DFT results

According to r²SCAN+U, the (100) surface of orthorhombic FeGaO3 (Pna21) (ending in O (out of 3 O) over 2 O (out of 3 O) and Fe2Ga2O3) has a filled surface-state level above E_v of 0.56 eV, a bulk CBM minus lowest unoccupied surface-state energy of 1.25 eV and an isotropic part of the surface stress tensor (positive for tension) of 2.2 N/m.
According to r2SCAN meta-GGA, Sn on the Bi site in Nb₅Bi (C2/m) (1 of 4 replaced) has an electronic DOS in a window of about ±0.4 eV centered on the Fermi energy of 0.773 states/eV per atom.
According to r²SCAN + SOC, Y₄AlSbS₉ (Aea2) has a valence-band spin splitting of 27 meV and a SOC-induced conduction-band spin splitting of 13 meV.
At the r2SCAN meta-GGA level, the (11̄2) facet of NbW₉ (P1̄) shows a work function of 4.76 eV.
According to r2SCAN meta-GGA, W2Mo6Cr (P-3m1) has a formation energy of 0.06 eV per atom.
At the PET-OMAD-S (machine-learned potential) level, MgGeAsP (I212121) shows a Hill-averaged shear modulus G_H of 26.86 GPa, a polycrystalline Young's modulus (Hill) of 70.08 GPa, a highest zone-center phonon frequency of the computed cell of 358.7 cm^-1, an energy of mixing ΔE_mix (reference states: MgGeP₂ and MgGeAs₂, both in space group I4̄2d) of 3.136 meV per atom, a Poisson's ratio (Voigt–Reuss–Hill average) of 0.304 and a longitudinal acoustic velocity (polycrystalline average) of 5.130 km s⁻¹.
At the r²SCAN+U level, PbMn(SeO₄)₂ (R32) shows a V/N of 13.6 A^3/atom.
According to r²SCAN+rVV10, R-3c LaAlO3(10-14) on F-43m SiGe(110) has a work of separation of 2.06 J m-2, a shortest nearest-neighbor distance across the interface of 1.74 Å and an interface dipole (ID) of -2.60 eV.
According to DFT (PBEsol), SrCaTi₂O₆ (Pmc2₁) has a lowest zone-centre optic mode frequency (negative when imaginary) of 72.26 cm^-1, an average high-frequency dielectric constant of 6.110 and a static refractive index n(0) averaged over directions of 2.472.
At the r2SCAN meta-GGA level, Li4(BH4)(NH2)3 (I213) shows a maximum Pockels coefficient r_max of 0.12 pm/V, a maximum electro-optic figure of merit n³r of 0.50 pm/V, a maximum n³r/ε with ε along the applied field of 0.09 pm/V and a refractive index (RI) of 1.593.
According to r2SCAN meta-GGA, La 3d core-level photoemission in La₃NbO₇ (Cmcm) (reference: fcc lanthanum, in space group 225) has a core-level shift excluding final-state screening of -3.64 eV.
According to HSE06 hybrid DFT, Pb₃CdSnS₅ (R3m) has a lowest zone-centre optic mode frequency (negative when imaginary) of 24.75 cm^-1.